compound; method; result
K2Se(111) with a NbTe2(20-1) overlayer; r2SCAN+rVV10; "shortest nearest-neighbour distance across the interface 3.42 Å; interface dipole 1.64 eV"
SiO2(101) [I-42d] with a Si2N2O(010) overlayer; r2SCAN+rVV10; shortest nearest-neighbour distance across the interface 1.63 Å
P63/mmc Hf(0001) on I-42m Cu2CdSiTe4(103); r2SCAN+rVV10; "shortest nearest-neighbour distance across the interface 2.62 Å; interface dipole 0.110 eV"
F-43m BP(110) on Imm2 SrSi6N8(110); r2SCAN+rVV10; shortest nearest-neighbour distance across the interface 1.49 Å
ZnSe(111)A with a Rh(111) overlayer; r2SCAN+rVV10; "shortest nearest-neighbour distance across the interface 2.32 Å; interface dipole -0.207 eV"
BAs(110) with a HoRh(110) overlayer; r2SCAN+rVV10; "shortest nearest-neighbour distance across the interface 2.28 Å; interface dipole -0.908 eV"
CdP2(100) with an InPO4(011) overlayer; r2SCAN+rVV10; shortest nearest-neighbour distance across the interface 2.19 Å
Tm2O2S(01-11) with a trigonal SiO2(10-10) overlayer; r2SCAN+rVV10; shortest nearest-neighbour distance across the interface 1.63 Å
BaAu2O4(112) with a Ba3SnO(110) overlayer; r2SCAN+rVV10; shortest nearest-neighbour distance across the interface 1.99 Å
Si(110) with a trigonal GeO2(10-10) overlayer; r2SCAN+rVV10; shortest nearest-neighbour distance across the interface 1.65 Å
GaAs(100) with a CoCr2O4(100) overlayer; r2SCAN+rVV10; "shortest nearest-neighbour distance across the interface 1.89 Å; interface dipole 0.265 eV"
GdAlO3(100) with a cubic C(110) overlayer, coincidence cell 2; r2SCAN+rVV10; shortest nearest-neighbour distance across the interface 1.41 Å
Cu2CdGeSe4(001) with a MgAl2O4(100) overlayer; r2SCAN+rVV10; shortest nearest-neighbour distance across the interface 1.89 Å
SrSiO3(10-1) with a DyH2(111) overlayer; r2SCAN+rVV10; "shortest nearest-neighbour distance across the interface 2.25 Å; interface dipole 0.48 eV"
GeSb2Te4(0001) with a MoP(0001) overlayer; r2SCAN+rVV10; "shortest nearest-neighbour distance across the interface 2.67 Å; interface dipole -0.14 eV"
Pm-3m ErMg(110) on P-3m1 ZrSe2(0001); r2SCAN+rVV10; "shortest nearest-neighbour distance across the interface 2.60 Å; interface dipole -1.52 eV"
BiOCl(001) with a MnPt(001) overlayer; r2SCAN+rVV10; shortest nearest-neighbour distance across the interface 2.60 Å
RbN3(112) with a Ni3N(10-11) overlayer; r2SCAN+rVV10; "shortest nearest-neighbour distance across the interface 1.89 Å; interface dipole 1.73 eV"
Gd2O3(110) with a TaB2(10-11) overlayer; r2SCAN+rVV10; "shortest nearest-neighbour distance across the interface 1.47 Å; interface dipole 2.32 eV"
P-3m1 Ag2F(01-11) on Cc Cu2SiS3(010); r2SCAN+rVV10; "shortest nearest-neighbour distance across the interface 1.62 Å; interface dipole -0.53 eV"
tetragonal ZrO2(001) with a Cu3TaS4(100) overlayer; r2SCAN+rVV10; shortest nearest-neighbour distance across the interface 1.88 Å
WSe2(0001) with a TiSi2(111) [Fddd] overlayer; r2SCAN+rVV10; "shortest nearest-neighbour distance across the interface 3.04 Å; interface dipole 0.15 eV"
AlAs(110) with a TaIr3(110) overlayer; r2SCAN+rVV10; "shortest nearest-neighbour distance across the interface 2.30 Å; interface dipole -0.14 eV"
Cs2HgO2(001) with a TiN(100) overlayer; r2SCAN+rVV10; "shortest nearest-neighbour distance across the interface 1.69 Å; interface dipole 0.0601 eV"